Computed values

Task: estimate the BEEF-vdW result for Mn$_{2}$AuCuN (space group P4/mmm).
Answer: magnetic moment per formula unit 0.00 μB

Task: estimate the PBE0 result for Sr$_{3}$Mg$_{8}$V(PO$_{4}$)$_{8}$ (space group P$\bar{3}$) (remark: the magnetic order is undecided).
Answer: magnetic moment 3.00 μB per formula unit

Q: What does DFT (r2SCAN) give for Li$_{2}$TlBi$_{3}$F$_{16}$ (space group P2)?
A: The total spin moment is 0.00 μB/formula unit.

Task: estimate the MVS result for MgCr$_{5}$Se$_{8}$ (space group F$\bar{4}$3m).
Answer: total spin moment 16.00 μB per formula unit

Q: What does HSE06+D3 give for Sb2Se3 (space group Pnma)?
A: The net magnetic moment is 0.00 μB/formula unit.

Task: estimate the DFT (r2SCAN) result for Zr$_{6}$ZnSn (space group Pm$\bar{3}$).
Answer: net magnetic moment 0.00 μB per formula unit

Q: What does DFT (r2SCAN) give for CoBr$_{3}$ (space group Cmc2$_{1}$)?
A: The total spin moment is 0.00 μB/formula unit.

Q: What does DFT (r2SCAN) give for MgCN2 (space group R-3m)?
A: The total magnetic moment is 0.00 μB/formula unit.